Compound & Space group & Functional & Result \\
\hline
Tl₂VBr₆ & C2/m, No. 12 & r²SCAN+U+rVV10 & hole mass (along b) 2.6 m_e; hole mass (at 12° from [101]) 5.5 m_e; hole mass (at 12° from [10−1]) 8.7 m_e \\
barium orthovanadate & R3̄m, No. 166 & vdW-DF-cx & energy of formation -3.03 eV per atom \\
Ca₂Ni₂Ga & C2/c, No. 15 & r²SCAN & mean Bader basin volume (Ca) 14.3 Å³; mean Bader basin volume (Ni) 21.5 Å³; mean Bader basin volume (Ga) 23.6 Å³ \\
Zn2Hf2BiSb & Imma & r²SCAN+D3(BJ) & energy of formation -0.30 eV per atom \\